DFT (r2SCAN) gives Ga5Ni2Mg (Immm) an energy above the convex hull of 111 meV per atom, a cohesive energy of 3.36 eV atom⁻¹, a density of states at the Fermi level of 0.34 per eV per atom, a γ_bare of 6.32 mJ/(mol K²) and a ρ_calc of 6.55 g/cm³.
DFT (r2SCAN) gives Ni2MgY6 (Immm) an energy above the convex hull of 15 meV per atom, a cohesive energy of 4.16 eV atom⁻¹, a density of states at the Fermi level of 1.07 per eV per atom, a γ_bare of 22.68 mJ/(mol K²) and a ρ_calc of 4.81 g/cm³.
DFT (r2SCAN) predicts that FeNiAl2 (P4/mmm) has an energy above the convex hull of 14 meV per atom, a cohesive energy of 4.60 eV atom⁻¹, a density of states at the Fermi level of 0.35 per eV per atom, a γ_bare of 3.32 mJ/(mol K²) and a ρ_calc of 5.88 g/cm³.
DFT (r2SCAN) predicts that Zn8TiZr3 (R3m) has an energy above the convex hull of 2 meV per atom, a cohesive energy of 3.15 eV atom⁻¹, a density of states at the Fermi level of 0.43 per eV per atom, a γ_bare of 12.1 mJ/(mol K²) and a ρ_calc of 7.24 g/cm³.
DFT (r2SCAN) predicts that CrSc2C2 (C2/m) has an energy above the convex hull of 67 meV per atom, a cohesive energy of 5.80 eV atom⁻¹, a density of states at the Fermi level of 0.38 per eV per atom, a γ_bare of 4.45 mJ/(mol K²) and a ρ_calc of 4.07 g/cm³.
DFT (r2SCAN) predicts that Cr2FeAl (Immm) has an energy above the convex hull of 156 meV per atom, a cohesive energy of 3.81 eV atom⁻¹, a density of states at the Fermi level of 0.45 per eV per atom, a γ_bare of 4.28 mJ/(mol K²) and a ρ_calc of 6.23 g/cm³.
DFT (r2SCAN) gives Rh4Si5 (P21/m) an energy above the convex hull of 0.0 meV per atom, a cohesive energy of 5.77 eV atom⁻¹, a density of states at the Fermi level of 0.13 per eV per atom, a γ_bare of 2.79 mJ/(mol K²) and a ρ_calc of 7.20 g/cm³. In experiments on Rh4Si5 (P21/m), the density is 7.26 g/cm³ (monoclinic, X-ray density).
DFT (r2SCAN) gives GaCo14Fe (Cmmm) an energy above the convex hull of 14 meV per atom, a cohesive energy of 4.65 eV atom⁻¹, a density of states at the Fermi level of 0.77 per eV per atom, a γ_bare of 29.0 mJ/(mol K²) and a ρ_calc of 8.84 g/cm³.